Crystal & Space group & System & Method & Remark & Result & experiment \\
\hline
Ag$_4$Zn$_8$Al & Pmm2 & - & DFT (r2SCAN) & - & ε$_1$ at 633 nm -13; imaginary part of the dielectric function at 633 nm 18 & - \\
Zr$_3$PdO & Cmcm & - & DFT (r2SCAN) & - & nearest-neighbour bond length d(Zr–O) 2.28 Å; nearest-neighbour bond length d(Zr–Pd) 2.76 Å & - \\
RuRh$_4$Pd & P4/mmm & - & hybrid DFT (HSE06) & - & calculated band gap E$_g$ 0.00 eV & - \\
BaCaTi$_2$N$_4$ & P4mm & - & DFT (r2SCAN) & - & ordinary index of refraction n$_o$ (E ⊥ c) 2.828; refractive index for light polarized along the c axis 2.633 & - \\
Sr2TiPt4Sn3 & P-4m2 & - & DFT (r2SCAN) & - & average Bader volume per Sr atom 18.9 Å^3; average Bader volume per Ti atom 12.8 Å^3; average Bader volume per Pt atom 28.0 Å^3; average Bader volume per Sn atom 21.0 Å^3 & - \\
cubic dysprosium oxide & - & S on the O site (S$_{O}$) & r2SCAN with HSE06 band edges & further charges may be stable; 4f levels left out & ε(4+/2+) − E$_v$ 0.92 eV; E$_c$ − ε(4+/2+) 4.57 eV; ε(2+/0) − E$_v$ 1.65 eV; E$_c$ − ε(2+/0) 3.83 eV; ε(0/-) − E$_v$ 5.15 eV; E$_c$ − ε(0/-) 0.33 eV & - \\
zinc cyanamide (ZnCN$_2$) & I-42d & Cu on the Zn site (Cu$_{Zn}$) & DD-RSH-CAM & further charges may be stable & E$_{ZPL}$ (hole capture, initial charge -1) 4.25 eV; Franck-Condon shift d$_{FC}$ for capture of a hole by a center of charge -1 0.71 eV; mean phonon energy of the q → q + 1 hole-capture transition with q = -1 130 meV; lower bound on the Huang–Rhys factor S for hole capture in charge state -1 5.5; classical barrier for nonradiative hole capture in charge state -1 4.42 eV; peak photon energy emitted if hole capture by the -1 charge state is radiative 3.54 eV & - \\
Ca$_2$TiO$_4$ & Pnma & La on the Ca site (La$_{Ca}$), site 4c at 0.22 0.25 0.49 & r2SCAN with HSE06 band edges & further charges may be stable & FWHM at 300 K of the luminescence from hole capture by a centre of charge 0 0.75 eV & - \\
In$_4$AlP$_3$As$_2$ & Imm2 & - & PET-OMAD-S (machine-learned potential) & - & Debye temperature (elastic) 280.6 K & - \\
Cu$_2$CdSiSe$_4$ & Pmn2$_1$ & Li on the Cd site (Li$_{Cd}$) & hybrid DFT (HSE06) & - & ε(0/-) − E$_v$ 0.07 eV; E$_c$ − ε(0/-) 1.50 eV & - \\
alpha-alumina & R-3c & Mg–Si defect pair (Mg$_{Al}$–Si$_{Al}$) & DFT (r2SCAN) & some electrons of Mg_Al–Si_Al(-4) may be the host's own & metastable ε(3-/4-) − E$_v$ 7.42 eV & - \\
BaPt$_2$P$_3$ & P2$_1$/c & conduction electrons & HSE06 + SOC & - & S (600 K, doping 1e+18 cm⁻³) -173 uV/K; S (600 K, doping 1e+19 cm⁻³) -431 uV/K; S (600 K, doping 1e+20 cm⁻³) -255 uV/K; S (600 K, doping 1e+21 cm⁻³) -88 uV/K & - \\
HfZrCu & P4/nmm & - & DFT (PBEsol) & without LO-TO splitting & ω$_{max}$(Γ) 208 1/cm & - \\
Zn(0001) [P6$_3$/mmc] deposited on Hf$_3$AlN(001) [Cmcm] & - & - & r2SCAN+rVV10 & - & work of separation 2.36 J/m^2; shortest interatomic distance across the interface 2.46 Å; work function difference (Zn minus Hf$_3$AlN) 0.272 eV & - \\
Ir2Co5Ni3 & P3m1 & - & PET-OMat-S (machine-learned potential) & - & bulk modulus K 207 GPa & - \\
Cs2RbBr3 & Immm & - & r2SCAN+rVV10 & - & hole effective mass along b 2.4 m₀; m$_h$* (∥ c) 4.9 m₀; m$_h$* (∥ a) 5.0 m₀ & - \\
Ca8PdCu2 & Cm & - & DFT (r2SCAN) & - & Cu quadrupolar coupling constant C$_Q$ (absolute value) 17.9 MHz; highest pure quadrupole resonance frequency of copper 9.48 MHz & - \\
Ba$_2$LaNbO$_6$ & C2/m & Y on the Ba site (Y$_{Ba}$) & r2SCAN with HSE06 band edges & further charges may be stable & ε(+/0) − E$_v$ 4.01 eV & - \\
CaF$_2$(111) [Fm-3m] with a NaErS$_2$(0001) [R-3m] overlayer & - & - & r2SCAN+rVV10 with HSE06 band edges & 4f levels left out & valence band discontinuity ΔE$_v$ (positive if higher in NaErS$_2$) 5.30 eV; conduction band discontinuity ΔE$_c$ (positive if higher in NaErS$_2$) -1.06 eV & - \\
TiFeRhGa & F-43m & - & DFT (r2SCAN) & - & bulk modulus K 184 GPa & - \\
SrAg$_2$Ga$_2$ & I4/mmm & - & DFT (r2SCAN) & - & hyperbolic spectral bandwidth Δ(ħω) 0.00 eV; mean imaginary dielectric constant ε₂ due to interband transitions at wavelengths of 800 to 2500 nm 33 & - \\
CsAlPH & P6$_3$mc & - & DFT (r2SCAN) & - & VBM-referenced center of mass of the occupied H 1s partial DOS -3.34 eV & - \\
CsCrP$_2$S$_7$ & C2 & - & DFT (r2SCAN) & - & elastic stiffness constant C$_{46}$ -0.3 GPa & - \\
Ca2BiI & Imma & - & DFT (PBEsol) & - & atomic volume 33.7 A^3/atom & - \\
RbSn$_2$Cl$_5$ & Fmmm & Sb on the Sn site (Sb$_{Sn}$), 1 in 8 & DFT-LDA & - & net μ$_{spin}$ per cell 1 μ_B; largest local magnetic moment (spin contribution) 0.340 μ_B & - \\
VSb$_3$(PO$_4$)$_6$ & P1 & - & r2SCAN+U & - & phosphorus 3p occupation number per atom 1.0; VBM-referenced center of mass of the occupied P 3p partial DOS -7.30 eV; oxygen 2p occupation number per atom 4.9; VBM-referenced center of mass of the occupied O 2p partial DOS -4.96 eV & - \\
C-type lutetium pyrosilicate & - & As on the Si site (As$_{Si}$) & r2SCAN with HSE06 band edges & - & ε(+/-) − E$_v$ 3.81 eV; E$_c$ − ε(+/-) 2.73 eV; ε(-/3-) − E$_v$ 6.00 eV; E$_c$ − ε(-/3-) 0.54 eV & - \\
RbSrUO$_4$ & I4mm & - & hybrid DFT (HSE06) & - & calculated min. direct gap 3.72 eV & - \\
beryllium oxide (BeO) & P6$_3$/m & at 1.5 GPa & DFT (r2SCAN) & - & lowest zone-centre optic mode frequency (negative when imaginary) 243.6 1/cm; average lattice thermal conductivity at 300 K 78.60 W/m·K; κ$_{ph}$(300 K) perpendicular to the c axis 52.22 W/m·K; lattice thermal conductivity in the c direction at 300 K 131.3 W/m·K; mean phonon thermal conductivity κ$_{ph}$ at 300 K, excluding phonon-isotope scattering 78.80 W/m·K & BeO (P63mc) at ambient pressure: thermal conductivity = 2.5 W/(cm K) (approximate), thermal conductivity = 270 W/(m K) (ceramic, 323 K, 99.5% BeO); BeO (bromellite, P63mc) at ambient pressure: thermal conductivity = 370 W/(m K) (in the basal plane) \\
Pb2Te3 & C2/c & - & r2SCAN+rVV10 & - & valence-band separation E$_{v1}$ − E$_{v2}$ 0.00 eV & - \\
Ca$_2$Pt$_6$As & C2/m & - & DFT (r2SCAN) & - & elastic stiffness constant C$_{46}$ -2.3 GPa & - \\
Sm$_3$Ru$_2$Ge$_4$ & C2/m & - & DFT (r2SCAN) & - & superconducting critical temperature T$_c$ at μ* = 0.10 without 4f magnetic moments 0.79 K; superconducting critical temperature T$_c$ at μ* = 0.16 without 4f magnetic moments 0.14 K & - \\